Computed values

According to r²SCAN+rVV10, orthorhombic perovskite SrNbO<sub>3</sub>(010) on top of hexagonal Mg(0001), lattice match 2 has a work of separation per unit area of 1.03 J m⁻², a shortest nearest-neighbour distance across the interface of 2.12 Å and a work function of the film minus that of the substrate of -1.86 eV.
At the r²SCAN+rVV10 level, C2/m TaAs2(10-1) on Cmcm Zr3AlN(010) shows a work of separation per unit area of 3.64 J m⁻², a shortest nearest-neighbour distance across the interface of 2.55 Å and a work function of the film minus that of the substrate of 0.97 eV.
At the r²SCAN+rVV10 level, Fm-3m KCl(110) on I-42d AgAlTe2(110), fit 2 shows a work of separation per unit area of 0.485 J m⁻², a shortest nearest-neighbour distance across the interface of 2.31 Å and an interfacial dipole of -1.94 eV.
At the r²SCAN+rVV10 level, tetragonal Hf<sub>3</sub>Te<sub>2</sub>(001) on top of hexagonal NbAu<sub>2</sub>(11-20) shows a work of separation per unit area of 1.01 J m⁻², a shortest nearest-neighbour distance across the interface of 2.78 Å and a work function of the film minus that of the substrate of -1.05 eV.
At the r²SCAN+rVV10 level, β-MoTe<sub>2</sub>(001) on top of orthorhombic MoO<sub>3</sub>(100) (remark: this method failed a lab check: work of separation) shows a work of separation per unit area of 0.28 J m⁻².
According to r²SCAN+rVV10, tetragonal AlGaAs<sub>2</sub>(112) [zincblende (110)] on top of trigonal Si<sub>3</sub>N<sub>4</sub>(10-10) has a work of separation per unit area of 1.72 J m⁻², a shortest nearest-neighbour distance across the interface of 1.91 Å and an interfacial dipole of 1.59 eV.
According to r²SCAN+rVV10, Pt(001) bonded to antifluorite-type Li<sub>2</sub>O(111) (remark: this method failed a lab check: a work of adhesion's change between two substrates) has an interface separation energy of 1.09 J m⁻², an effective work of adhesion min(W<sub>sep</sub>, 2γ_metal) of 1.09 J m⁻² and a contact angle of 124 degrees.
At the r²SCAN+rVV10 level, P3121 BeF2(10-10) on F-43m BeSe(110) shows a work of separation per unit area of 1.13 J m⁻², a shortest nearest-neighbour distance across the interface of 1.54 Å and an interfacial dipole of 0.241 eV.